First-principles data

## HgIn2Se2 in R-3m
MS2 results
electron effective mass m*: 0.18 m₀

## ordered Na2CuP0.5Sb0.5 in Amm2
TASK results
electron effective mass m*: 0.29 m₀

## MgGa2SnN4 in I-42m
mTASK results
electron effective mass m*: 0.18 m₀

## SrLuAgSe3 in Cmcm
HSE06 results
electron effective mass m*: 0.56 m₀

## ZnGa2Se2S2 in P1
r2SCAN results
electron effective mass m*: 0.22 m₀

## Y7CoCl12 in R-3
r2SCAN+rVV10 results
electron effective mass m*: 5.80 m₀

## CsMgPdCl6 in C2
r2SCAN+rVV10 results
electron effective mass m*: 7.90 m₀

## KLi2LaSb2 in P-3m1
r2SCAN+rVV10 results
electron effective mass m*: 0.76 m₀

## paralaurionite (Pb(OH)Cl)
r2SCAN+rVV10 results
electron effective mass m*: 0.46 m₀

## RbCaCO3F in P-6m2
HSE12 results
electron effective mass m*: 0.56 m₀

## ordered Cd0.5Hg0.5Se0.5Te0.5 in P-6m2
r2SCAN+rVV10 results
electron effective mass m*: 0.16 m₀

## LaLuInF7 in Amm2
optB88-vdW results
electron effective mass m*: 1.02 m₀

## NaBiF4 in P4/mmm
r2SCAN results
electron effective mass m*: 0.52 m₀

## Gd2VO4(AsO4) in I-4m2
r2SCAN results
electron effective mass m*: 2.40 m₀

## SrGeSe2 in Pnma, carriers: electrons
HSE06 with spin-orbit coupling where it matters, over all directions results
electron effective mass m*: 0.44 m₀

## ordered Ba0.8Sr0.2O in I4/m
SCAN+rVV10 results
remark: doubtful
electron effective mass m*: 0.51 m₀

## BaPb3Ca4Te8 in I4/mmm
WC results
electron effective mass m*: 0.14 m₀

## TlUCl6 in C2/m
r2SCAN+U results
electron effective mass m*: 12.00 m₀

## ordered Al0.25In0.25Ga0.5OF in Amm2
vdW-DF2 results
electron effective mass m*: 0.29 m₀

## C12H18S6 in R-3
r2SCAN+rVV10 results
electron effective mass m*: 6.30 m₀

## Hf2(CN2)N2 in P-3m1
r2SCAN results
electron effective mass m*: 0.90 m₀

## La4N2Te2S in C2/m
r2SCAN+rVV10 results
electron effective mass m*: 0.80 m₀

## C6H11NO3 in P21
r2SCAN+rVV10 results
electron effective mass m*: 8.30 m₀

## fcc Xe
LDA results
electron effective mass m*: 0.39 m₀

## PbZn3Se4 in R3m
SCAN results
electron effective mass m*: 0.64 m₀

## Sc2Si4O11 in P-1
rVV10 results
electron effective mass m*: 1.04 m₀

## PbS in I4/mmm
r2SCAN+rVV10 results
electron effective mass m*: 0.29 m₀
experimental value: PbS (Fm-3m): electron mass = 0.1 m_e

## LiMnBr4 in P-1
r2SCAN+U+rVV10 results
electron effective mass m*: 2.30 m₀

## Hf2SnS4Se2 in Cm, sheet, 2 layers
r2SCAN+D3(BJ) results
electron effective mass m*: 0.49 m₀

## Sr2H2S in P-3m1
r2SCAN results
electron effective mass m*: 0.64 m₀

## Na2PtS2 in Cmc21
r2SCAN results
electron effective mass m*: 0.67 m₀

## MnSe in P63mc
r2SCAN results
electron effective mass m*: 2.10 m₀